First-principles data

Formula  Space group  Case  Method  Remark  Result  measured
Cs2CoMnF6  #225  -  r2SCAN+rVV10  -  maximum on-site magnetic moment 4.25 μB; μ_0M 0.15 T  Cs2CoMnF6 (12R, R-3m): saturation moment per atom 0.199 μB
TcMnGa2  Fm-3m  -  r²SCAN  -  maximum on-site magnetic moment 3.44 μB; μ_0M 0.00 T; unsigned degree of spin polarisation at E_F 0.0 %; magnetic energy difference ΔE = E_other − E_FM (lowest-energy other order) -13 meV per magnetic atom  -
LiSc2CF3  #194  -  r²SCAN  -  density 3.36 g/cc; atomisation energy per atom 5.65 eV/atom  -
Rb2(N3)Br  I4/mmm  -  DD-RSH-CAM with spin-orbit coupling  -  theoretical bandgap energy 7.69 eV  -
TaMoN  #156  -  GGA-PBEsol  -  DOS near E_F (about ±0.2 eV) 0.605 states/eV per atom; mean magnitude of the group velocity on the Fermi surface 5.630 10⁵ m/s; polycrystalline shear modulus in the Voigt-Reuss-Hill approximation 102.9 GPa; VRH-averaged elastic modulus E 275.3 GPa; c11 411.6 GPa; c12 149.2 GPa  -
dilithium oxide (Li2O)  #225  -  HSE  -  theoretical minimum direct band gap 7.16 eV  -
CsYMgTe2Se  #63  -  r²SCAN  -  volume per atom 35.6 Å3/atom  -
TiAsTe  #71  -  rev-vdW-DF2  -  formation enthalpy -0.72 eV/atom  -
delafossite copper(I) gallium oxide  #166  -  GGA-PBEsol  -  electron effective mass 0.47 m0  -
LiHf2N3  Cmcm  -  r²SCAN  -  density 8.36 g/cc; atomisation energy per atom 6.44 eV/atom  -
In3AsSe3  #160  -  HSE  -  theoretical minimum direct band gap 1.37 eV  -
rutile SnO2  P42/mnm  +1% uniaxial strain along [001]  rigid-ion Morse (force field)  -  lowest optical-branch frequency at the BZ center (negative for an imaginary mode) 171.5 cm-1  -
Ba3TiSi2O9  #15  -  r2SCAN+rVV10  -  formation enthalpy -3.29 eV/atom  -
BaMgIn3  #119  -  r2SCAN+rVV10  -  theoretical bandgap energy 0.00 eV  -
LaTcSi  P4/nmm  -  r²SCAN  -  room-temperature resistivity 74.8 uOhm cm  -
Mg2TiB6  #191  -  r²SCAN  -  volume per atom 9.2 Å3/atom  -
C15 Laves phase CeIr2  -  -  r²SCAN  -  density 15.97 g/cc; decomposition energy ΔE_d (compound minus competing phases) -96 meV atom⁻¹; atomisation energy per atom 6.90 eV/atom  -
antifluorite dimagnesium stannide  #225  (001)-plane biaxial strain: +3%, cell clamped out of plane  optB88-vdW  -  lowest optical-branch frequency at the BZ center (negative for an imaginary mode) 157.5 cm-1  -
Mn2FeCl6  P2/m  -  r2SCAN+U+rVV10  -  formation enthalpy -1.48 eV/atom  -
rhombohedral Bi2Se3  R-3m  sheet, 2 layers  PBE+D3(BJ)  -  energy of cleavage 0.41 J/m^2  -
RuPo2  #146  -  r2SCAN+rVV10  -  density 10.49 g/cc; atomisation energy per atom 3.88 eV/atom; total density of states (TDOS) at E_F 0.31 per eV per atom  -
cubic boron monoarsenide  -  under 5 GPa pressure  revPBE  -  directionally averaged hole effective mass (harmonic mean) 0.238 m0  -
Pd3Pb2S2  R-3m  -  r2SCAN+rVV10  -  theoretical bandgap energy 0.00 eV  -
BaPbLaF7  #44  -  r²SCAN  -  density 6.40 g/cc; decomposition energy ΔE_d (compound minus competing phases) 42 meV atom⁻¹; atomisation energy per atom 5.29 eV/atom  -
Mo2PtAg  #25  -  EAM (force field)  without LO-TO splitting  maximum zone-center phonon frequency (no LO-TO splitting) 198 cm-1  -
Tl3TaO4  #44  -  r2SCAN+rVV10  -  formation enthalpy -1.77 eV/atom  -
ZrNi2Al5  I4/mmm  -  r²SCAN  -  volume per atom 14.5 Å3/atom  -
NbC  P63/mmc  (10-10) surface, 9.6 Å film  GGA-PBE  -  DOS near E_F (about ±0.2 eV) 0.575 states/eV per atom  -
ThIrB4  #139  -  r²SCAN  -  magnetic moment 0.00 μ_B/atom  -
ordered Mg0.5Zn0.5SiO3  #15  -  r2SCAN, averaged at 300 K  -  mean hole effective mass m_h* 7.93 m0  -
FeTcO3  Pnma  transition: Néel  r2SCAN+U fit to orders  -  MFA antiferromagnetic transition temperature T_N by energy-mapping analysis 619 K; paramagnetic Curie temperature θ_p by total-energy mapping of magnetic orders -599 K  -
β-tin elemental silicon  -  -  r²SCAN  -  density 3.056 g/cc; mean nearest-neighbour distance 2.479 angstrom; a-axis lattice constant 4.773 angstrom; unit-cell edge length c 2.679 angstrom; minimum nearest-neighbour distance for Si 2.479 angstrom  Si (diamond type, Fd-3m): density 2.33 g/cm³